First-principles data

HgScAu$_{2}$Si$_{2}$ (Amm2) by r2SCAN -> unit-cell volume (12 atoms) 221.8 Å³, volume per atom 18.48 Å³
CaLu$_{2}$O$_{4}$ (Pnma) by r²SCAN+rVV10 -> unit-cell volume 363.2 Å³, number of atoms in the cell 28, volume per atom 12.97 Å³
Ni3Sb (Pm-3m) by WC -> unit-cell volume 50.12 Å³, number of formula units Z 1, volume per atom 12.53 Å³
Nb$_{2}$TeSe$_{3}$ (P3m1) by BEEF-vdW -> unit-cell volume 146.1 Å³, number of atoms in the cell 6, volume per atom 24.35 Å³
GaAl$_{3}$N$_{4}$ (R$\bar{3}$m) by PBEsol -> unit-cell volume (hexagonal axes) 205.5 Å³, number of formula units Z 3, volume per atom 8.562 Å³
rock-salt ZnO by LDA -> unit-cell volume (Z = 4) 75.01 Å³, volume per atom 9.377 Å³
Pb$_{3}$Ge$_{2}$Se$_{5}$ (R$\bar{3}$m) by LDA -> unit-cell volume (hexagonal axes) 736.6 Å³, number of formula units Z 3, volume per atom 24.55 Å³
PrCdSb$_{2}$ (P4/nmm) by r²SCAN+rVV10 -> unit-cell volume (8 atoms) 217.8 Å³
AuCl (P63mc) by PBE (remark: doubtful: it relaxed to a cell whose proportions differ from the given one's by over 8%) -> unit-cell volume (Z = 2) 97.93 Å³, volume per atom 24.48 Å³
CuNiO$_{2}$ (Cmcm) by r2SCAN -> unit-cell volume 153.3 Å³, number of formula units Z 4
PbS (P6$_{3}$mc) by vdW-DF2 -> unit-cell volume (Z = 2) 122.8 Å³
Ba$_{2}$PdO$_{4}$ (Cmmm) by r2SCAN -> unit-cell volume 272.1 Å³, number of formula units Z 2
SrMgCd$_{2}$Zn$_{2}$ (P$\bar{3}$m1) by HSE03 -> unit-cell volume 144.0 Å³, number of atoms in the cell 6
TeSe$_{2}$ (C2) by LDA (remark: doubtful: it relaxed to a cell whose proportions differ from the given one's by over 8%) -> unit-cell volume (6 atoms) 151.3 Å³
TaNbRu$_{3}$ (Cmcm) by PBEsol -> unit-cell volume 306.7 Å³, number of formula units Z 4
NaAg$_{2}$CuI$_{4}$ (P$\bar{4}$2m) by PBE -> unit-cell volume (8 atoms) 288.0 Å³
AlSbSiO$_{6}$ (P3) by r²SCAN+rVV10 -> unit-cell volume (45 atoms) 544.0 Å³
RbSrPSe$_{2}$S$_{2}$ (Pnma) by r²SCAN+rVV10 -> unit-cell volume (28 atoms) 775.6 Å³
Re$_{3}$S$_{3}$SeTe$_{2}$ (Cm) by r²SCAN+D3(BJ) -> unit-cell volume 377.5 Å³, number of formula units Z 2
PbH$_{4}$ (I$\bar{4}$3m) by MACE-MPA-0+D3(BJ) (machine-learned potential) -> unit-cell volume (10 atoms) 199.9 Å³
LiGaSnSe$_{4}$ (I$\bar{4}$) by MACE-MPA-0 (machine-learned potential) -> unit-cell volume (Z = 2) 383.7 Å³
γ-Ba$_{4}$Ta$_{2}$O$_{9}$ (P6$_{3}$/m) by SCAN -> unit-cell volume 528.3 Å³, number of atoms in the cell 30
HfTa$_{4}$Mo (P$\bar{1}$) by N12 -> unit-cell volume 106.8 Å³, number of atoms in the cell 6
In3GaN2Sb2 (Pm) by MACE-MPA-0 (machine-learned potential) -> unit-cell volume (8 atoms) 193.2 Å³
Pt2GeSi (P4mm) by PET-OMat-S (machine-learned potential) -> unit-cell volume 63.02 Å³, number of formula units Z 1, volume per atom 15.76 Å³
tetragonal LaC2 (I4/mmm) by WC -> unit-cell volume (6 atoms) 99.85 Å³, volume per atom 16.64 Å³
MgBe$_{2}$S$_{3}$ (Cmc2$_{1}$) by r²SCAN+rVV10 -> unit-cell volume (Z = 4) 400.8 Å³, volume per atom 16.70 Å³
CdBeO$_{2}$ (Pbca) by r2SCAN -> unit-cell volume 646.4 Å³, number of atoms in the cell 64
TaNbN$_{2}$ (Cm) by PBE -> unit-cell volume 260.3 Å³, number of formula units Z 6, volume per atom 10.85 Å³
Sr$_{2}$In$_{6}$Sn (P$\bar{3}$m1) by r2SCAN -> unit-cell volume 258.4 Å³, number of atoms in the cell 9
Zr$_{2}$GeSiO$_{8}$ (P$\bar{4}$m2) by rigid-ion Morse (force field) -> unit-cell volume 305.7 Å³, number of formula units Z 1
Ti$_{4}$VN$_{4}$ (I4/m) by PET-OMat-S (machine-learned potential) -> unit-cell volume 185.9 Å³, number of formula units Z 2